{"compound": "Tl2InSbCl6", "space_group": "R3", "method": "r2SCAN+rVV10", "minimum antimony–chlorine bond distance d_min [Å]": 2.49, "minimum indium–chlorine bond distance d_min [Å]": 2.88, "minimum thallium–chlorine bond distance d_min [Å]": 3.18}
{"compound": "Fe2SnI8", "space_group": "C2/m", "method": "r2SCAN+U+rVV10", "θ_CW [K]": -149}
{"compound": "SiO2", "space_group": "Cmcm", "method": "r²SCAN", "energy above the hull (EAH) [meV/atom]": 20, "cohesive energy (E_coh) [eV atom⁻¹]": 6.45, "ρ_calc [g/cc]": 1.83, "experimental value": "SiO2 (phase not stated): cohesive energy = 6.43 eV per atom (heats of formation); SiO2 (α tridymite, C2/c): density = 2.27 g/cm³"}
{"compound": "C₂₀H₁₉NO₄", "space_group": "P-1", "system": "-1.2% (010) biaxial strain", "method": "TASK", "remark": "doubtful", "hole eff. mass (directional harmonic avg.) [mₑ]": 4.629}
{"compound": "Cu3 Se3 Ta1 Te1", "space_group": "R3m", "system": "absolute temperature 600 K", "method": "r²SCAN", "percentage ratio of third-order to harmonic forces under classical thermal sampling": 28, "four-phonon percentage of the total scattering rate of heat-carrying phonons": 13, "coherence contribution to lattice thermal conductivity in percent": 4}
{"compound": "Cd1 Pb3 S6 Sn2", "space_group": "C2/m", "method": "PET-OMAD-S (machine-learned potential)", "remark": "without LO-TO splitting", "maximum zone-center phonon frequency (no LO-TO splitting) [cm⁻¹]": 232}
{"compound": "In7AlSb8", "space_group": "F-43m", "method": "r2SCAN+rVV10", "number of electrons in occupied 5s states per In atom": 1.1, "VBM-referenced center of mass of the occupied In 5s partial DOS [eV]": -5.95, "number of electrons in occupied 5p states per In atom": 1.9, "number of electrons in occupied 3p states per Al atom": 1.9, "number of electrons in occupied 5s states per Sb atom": 1.5, "VBM-referenced center of mass of the occupied Sb 5s partial DOS [eV]": -9.37}
{"compound": "Nb2 Rb3 S11", "space_group": "C2/c", "system": "fixed K₃Nb₂S₁₁ cell", "method": "r²SCAN", "theoretical VBM–CBM gap [eV]": 1.72}
{"compound": "zinc tetraphosphide", "space_group": "P4₁2₁2", "method": "r²SCAN", "remark": "has imaginary modes", "ε_inf": 13.1, "refractive index n": 3.61, "birefringence": 0.054, "reflectivity below the band gap": 0.321, "electronic polarisability [Å³ per formula unit]": 17.5, "highest polar longitudinal optical phonon frequency [cm⁻¹]": 478}
{"compound": "tetragonal sodium tetrahydridoborate", "space_group": "P4₂/nmc", "system": "point defect Cuᵢ", "method": "r2SCAN with HSE06 band edges", "remark": "further charges may be stable", "ZPL for capture of a valence-band hole (initial charge state -1) [eV]": 5.92, "lattice relaxation energy for hole capture by the -1 charge state [eV]": 1.37, "mean phonon energy ħω for hole capture at q = -1 [meV]": 70, "Huang–Rhys factor S (lower bound, hole capture, q = -1)": 19.6, "vertical emission energy for radiative hole capture by the -1 state [eV]": 4.55}
{"compound": "Cl6 Ir1 Rb1", "space_group": "R-3m", "method": "r2SCAN+rVV10", "magnetic moment [μB/atom]": 0.00}
{"compound": "Ba2 Mn1 Sc1 Te5", "space_group": "Cmc2₁", "method": "r2SCAN+rVV10", "frequency of the highest phonon mode [cm⁻¹]": 224, "first moment of the normalized phonon density of states [cm⁻¹]": 103, "Debye temperature from the first moment of the phonon density of states [K]": 198, "max. phononic bandgap width [cm⁻¹]": 26, "zero-point energy (ZPE) [meV/atom]": 19.2, "constant-volume specific heat capacity at 298 K [J/(g K)]": 0.216}
{"compound": "O1 Ti1 Zr3", "space_group": "Pm-3m", "method": "GGA-PBEsol", "remark": "without LO-TO splitting", "maximum zone-center phonon frequency (no LO-TO splitting) [cm⁻¹]": 517}
{"compound": "hexagonal lanthanum sesquioxide", "system": "Oᵢ–Al_La pair", "method": "PBE0", "remark": "the host may rearrange around Al_La–O_i(+2)", "(+2/+1) CTL above the VBM [eV]": 1.46}
{"compound": "Ca1 Pd2 Sc1", "space_group": "P4/mmm", "method": "r²SCAN", "elastic modulus c11 [GPa]": 121, "elastic modulus c12 [GPa]": 64.2, "elastic modulus c13 [GPa]": 54.4, "elastic modulus c33 [GPa]": 126, "elastic modulus c44 [GPa]": 29.2, "elastic modulus c66 [GPa]": 34.3}
{"compound": "B2 Fe1 O6 Sn1", "space_group": "R-3", "method": "r2SCAN+U", "magnetic moment [μB/atom]": 0.00}
{"compound": "(11-21)-oriented Ag1 Al3 Ca3 Ge2 surface", "space_group": "P-62m", "system": "2 Ge termination above 2 Ca", "method": "r²SCAN", "workfunction [eV]": 3.78}
{"compound": "Co3 H4 Mn1", "space_group": "Pm-3m", "method": "r²SCAN", "ratio of absorption cross-section to particle volume for a small sphere suspended in water at wavelengths of 400 to 700 nm [μm²/μm³]": 14, "ratio of absorption cross-section to particle volume for a small sphere suspended in water at wavelengths of 700 to 1350 nm [μm²/μm³]": 5.7}
{"compound": "CaYPtCu", "space_group": "F-43m", "method": "r²SCAN", "free-carrier plasma frequency [eV]": 5.70, "rms electron group velocity at E_F [×10⁵ m/s]": 6.56, "ρ·λ [×10⁻¹⁶ Ω m²]": 10.3}
{"compound": "In4 Mg1 Sn1", "space_group": "C2/c", "method": "r²SCAN", "DOS at E_F with SOC [per eV per atom]": 0.42}
{"compound": "La3 N5 W1", "space_group": "I4/mcm", "method": "r²SCAN", "formation energy [eV atom⁻¹]": -1.44}
{"compound": "(1 3 -1)-oriented Mg2 Ni7 surface", "space_group": "C2/m", "method": "GGA-PBEsol", "E_surf [J/m2]": 2.12}
{"compound": "As4 Fe1 Ir3 La2", "space_group": "P-4m2", "method": "r²SCAN", "EFG V_zz (La) [×10²¹ V/m²]": 2.31, "η_Q(La)": 0.41, "magnitude of e²qQ/h at the La site [MHz]": 11.5, "La NQR frequency ν_NQR (highest line) [MHz]": 2.42, "EFG V_zz (Fe) [×10²¹ V/m²]": -3.78, "η_Q(Fe)": 0.00}
{"compound": "Pb1 S1 Se1 Sn1", "space_group": "P2/m", "system": "+1.6% biaxial strain in (010), no Poisson relaxation", "method": "MACE-MPA-0 (machine-learned potential)", "lowest zone-center optical phonon frequency (negative if imaginary) [cm⁻¹]": -92.74}
{"compound": "Al1 Ni1 Pd1 Ti1", "space_group": "P-6m2", "method": "r²SCAN", "ρ_calc [g/cc]": 6.889, "avg. NN distance r_NN [Å]": 2.511, "a-axis lattice constant [Å]": 4.093, "length of lattice vector c [Å]": 7.975, "mean first-shell distance at the Ti site [Å]": 2.769}
{"compound": "Al3 Mo1", "space_group": "C2/m", "system": "holes in the valence band", "method": "HSE06 with spin–orbit coupling", "Seebeck coefficient at 900 K and a carrier concentration of 1e+18 cm⁻³ [μV/K]": -107, "Seebeck coefficient at 900 K and a carrier concentration of 1e+19 cm⁻³ [μV/K]": -96, "Seebeck coefficient at 900 K and a carrier concentration of 1e+20 cm⁻³ [μV/K]": 31, "Seebeck coefficient at 900 K and a carrier concentration of 1e+21 cm⁻³ [μV/K]": 102}
{"compound": "BaNiPdAs2", "space_group": "I-4m2", "method": "r²SCAN", "mean atomic volume [Å^3/atom]": 21.4}
{"compound": "Eu1 Ge3 Ir1", "space_group": "I4mm", "method": "r²SCAN", "number of electrons in occupied 5d states per Eu atom": 1.8, "occupied Eu 5d band centre relative to E_F [eV]": -3.67, "number of electrons in occupied 4f states per Eu atom": 6.8, "occupied Eu 4f band centre relative to E_F [eV]": -0.41, "number of electrons in occupied 5d states per Ir atom": 8.1, "occupied Ir 5d band centre relative to E_F [eV]": -3.24}
{"compound": "tetragonal MgGeAs₂ (001) covered by tetragonal Pb₂ZrTiO₆ (110) [perovskite (100)]", "method": "r2SCAN+rVV10 with HSE06 band edges", "VBO (Pb₂ZrTiO₆ − MgGeAs₂) [eV]": -1.91}
{"compound": "N1 Ta1 Zr1", "space_group": "P4/nmm", "method": "r²SCAN", "intraband plasma frequency Ω_p [eV]": 5.3, "v_F,rms [×10⁶ m/s]": 0.60, "logarithmic moment ω_ln of the Eliashberg function [meV]": 23, "α²F(ω)/ω-weighted RMS phonon energy [meV]": 33, "λ⟨ω²⟩ [meV²]": 560, "phonon energy at which the cumulative electron-phonon coupling λ(ω) reaches half its total [meV]": 21}
{"compound": "Mg2ZnCdS3Se", "space_group": "P4/mmm", "method": "HSE", "formation energy [eV atom⁻¹]": -1.01}
{"compound": "β-dimolybdenum nitride", "method": "r²SCAN", "ρ_calc [g/cc]": 9.53, "cohesive energy (E_coh) [eV atom⁻¹]": 5.67, "N(E_F) [per eV per atom]": 0.675, "experimental value": "density = 9.3 g/cm³ (β, tetragonal)"}